First-principles data

Formula, Symmetry, System, Method, Remark, Result
bixbyite In2O3, Ia-3, interstitial F, DD-RSH-CAM, further charges may be stable, transition level above valence band (0/-1) 1.97 eV; transition level below conduction band (0/-1) 1.73 eV
In2AsP, P-4m2, interstitial H, HSE06, -, transition level above valence band (+1/0) 0.88 eV; transition level below conduction band (+1/0) 0.00 eV
scandium dioxide (ScO2), C2/m, "substitutional N impurity at the O site (N_{O}), 4i position, fractional coordinates 0.4, 0, 0.55", r2SCAN with HSE06 band edges, further charges may be stable, transition level above valence band (+3/+1) 0.07 eV; transition level below conduction band (+3/+1) 5.25 eV; transition level above valence band (+1/0) 1.98 eV; transition level below conduction band (+1/0) 3.34 eV; transition level above valence band (0/-1) 2.50 eV; transition level below conduction band (0/-1) 2.81 eV
iridium(III) fluoride (IrF3), R-3c, F self-interstitial (F_{i}), HSE06, -, transition level above valence band (0/-1) 1.50 eV; transition level below conduction band (0/-1) 1.73 eV
beta-gallium sesquioxide, -, F-Zn pair (F_{O}–Zn_{Ga}), r²SCAN, -, transition level above valence band (+1/0) -0.04 eV
zinc-blende AlP, F-43m, O on P's site, DD-RSH-CAM, -, transition level above valence band (0/-1) 2.19 eV; transition level below conduction band (0/-1) 0.31 eV
InS, R3m, "Cl on S's site, site 3a at 0 0 0.29", r2SCAN+rVV10 with HSE06 band edges, further charges may be stable, transition level above valence band (+1/-1) 1.53 eV; transition level below conduction band (+1/-1) 0.13 eV
Sr3CaHf4O12, Pm, "O vacancy (V_{O}), Wyckoff 1b, (x, y, z) = (0.07, 0.5, 0.51)", HSE06, further charges may be stable, transition level above valence band (+2/+1) 3.60 eV; transition level below conduction band (+2/+1) 2.31 eV; transition level above valence band (+1/0) 4.51 eV; transition level below conduction band (+1/0) 1.40 eV
Cu2CdSiS4, Pmn21, Cu vacancy, r2SCAN with HSE06 band edges, -, transition level above valence band (0/-1) 0.13 eV; transition level below conduction band (0/-1) 2.20 eV
dipotassium sodium citrate (C6H5K2NaO7), P-1, "H vacancy (V_{H}), 2i position, fractional coordinates 0.28, 0.7, 0.89", HSE06, further charges may be stable, transition level above valence band (+1/0) 2.84 eV; transition level below conduction band (+1/0) 3.40 eV; transition level above valence band (0/-1) 3.40 eV; transition level below conduction band (0/-1) 2.84 eV
MgGa2GeN4, I-42m, substitutional O impurity at the N site (O_{N}), HSE06, -, transition level above valence band (+1/0) 3.39 eV; transition level below conduction band (+1/0) 0.03 eV
stannite-type copper cadmium tin selenide, -, substitutional Mn impurity at the Sn site (Mn_{Sn}), r2SCAN with HSE06 band edges, further charges may be stable, transition level above valence band (-1/-2) 0.41 eV; transition level below conduction band (-1/-2) 0.19 eV